Gd2SnO5 (Pbam) was studied in r2SCAN+rVV10, where its unit cell volume equals 193.4 Å³ and its number of atoms in the cell equals 16. CaAuO2 (C2/m) was studied in r2SCAN, where its unit cell volume equals 225.0 Å³ and its number of formula units Z equals 4. Within r2SCAN, K2Sn2BiAs (Pca2_1) is found to have a unit cell volume of 841.2 Å³, a number of formula units Z of 4 and a volume per atom of 35.05 Å³. Mo2O5 (Cmmm) was studied in r2SCAN, where its unit cell volume equals 182.7 Å³ and its number of formula units Z equals 2. B2 HfCo was studied in PBEsol (remark: not the ground state), where its unit cell volume (2 atoms) equals 29.94 Å³. Ti2Cu (I4/mmm) was studied in PBEsol, where its unit cell volume equals 89.18 Å³, its number of atoms in the cell equals 6 and its volume per atom equals 14.86 Å³. Within r2SCAN, In6Se3S (Pm) is found to have a unit cell volume of 265.0 Å³ and a number of formula units Z of 1. Hg2Sb3 (P-31m) was studied in r2SCAN+rVV10, where its unit cell volume (10 atoms) equals 337.2 Å³ and its volume per atom equals 33.72 Å³. Within r2SCANh, Ga16Al16As31P (Fmm2) is found to have a unit cell volume (256 atoms) of 5791 Å³ and a volume per atom of 22.62 Å³. La2TiH2O4 (I4/mmm) was studied in r2SCAN, where its unit cell volume (18 atoms) equals 223.7 Å³. K2MgGeTe4 (I-42m) was studied in WC, where its unit cell volume equals 508.7 Å³ and its number of atoms in the cell equals 16. Within rSCAN, Cd2Si2PAs3 (C2) is found to have a unit cell volume of 371.7 Å³, a number of atoms in the cell of 16 and a volume per atom of 23.23 Å³. Within r2SCAN+rVV10, Ni2Zr(CN2)N2 (P2_1/c) is found to have a unit cell volume of 366.1 Å³ and a number of atoms in the cell of 32. Within r2SCAN, FrKScAgCl6 (F-43m) is found to have a unit cell volume of 1131 Å³ and a number of atoms in the cell of 40. Within SevenNet-0 (machine-learned potential), La4MnPdN4 (Cmmm) is found to have a unit cell volume (Z = 2) of 361.5 Å³. NbW2MoSe8 (Pmm2) was studied in GFN1-xTB (tight binding), where its unit cell volume equals 223.9 Å³ and its number of formula units Z equals 1. Within HSE06, LuGaSe2 (R-3m) is found to have a unit cell volume (hexagonal axes, 12 atoms) of 311.2 Å³. Rb2LiInH6 (Fm-3m) was studied in r2SCAN, where its unit cell volume equals 575.7 Å³ and its number of atoms in the cell equals 40. Ga4SiGeSe2 (I-4) was studied in vdW-DF3-opt1, where its unit cell volume equals 373.2 Å³ and its number of atoms in the cell equals 16. Within HSE06+D3, Cs2Te (Pnma) is found to have a unit cell volume of 550.2 Å³, a number of formula units Z of 4 and a volume per atom of 45.85 Å³. antiperovskite Sr3SbN was studied in r2SCAN+rVV10, where its unit cell volume equals 137.8 Å³, its number of formula units Z equals 1 and its volume per atom equals 27.56 Å³. Within rMS-RPBEl, MgBeZn2O4 (I-42m) is found to have a unit cell volume of 171.9 Å³, a number of atoms in the cell of 16 and a volume per atom of 10.74 Å³. Al2NP (P-4m2) was studied in PBE, where its unit cell volume equals 60.29 Å³ and its number of atoms in the cell equals 4. InY3Al2N6 (P3m1) was studied in PET-MAD-S 1.6 (machine-learned potential), where its unit cell volume (12 atoms) equals 180.7 Å³ and its volume per atom equals 15.06 Å³. Within WC, NbPt (Pm-3m) is found to have a unit cell volume (Z = 1) of 33.29 Å³. In3AlP4 (I-42m) was studied in r2SCAN, where its unit cell volume (16 atoms) equals 388.6 Å³. Si2Ge3C (P3m1) was studied in MACE-MPA-0 (machine-learned potential), where its unit cell volume (Z = 1) equals 111.0 Å³. Nb5V (C2/m) was studied in r2SCAN, where its unit cell volume (Z = 2) equals 209.5 Å³. LuH2I (R-3m) was studied in HSE06+D3(BJ), where its unit cell volume (hexagonal axes) equals 381.3 Å³ and its number of formula units Z equals 6. Within PET-MAD-S 1.6 (machine-learned potential), AlIn5Sb6 (P31m) is found to have a unit cell volume of 407.8 Å³, a number of atoms in the cell of 12 and a volume per atom of 33.98 Å³. LaAu2 (Imma) was studied in TPSS, where its unit cell volume equals 283.4 Å³, its number of formula units Z equals 4 and its volume per atom equals 23.62 Å³. Within r2SCAN, Nb3Ni4IrPt2 (C2/m) is found to have a unit cell volume (20 atoms) of 279.0 Å³.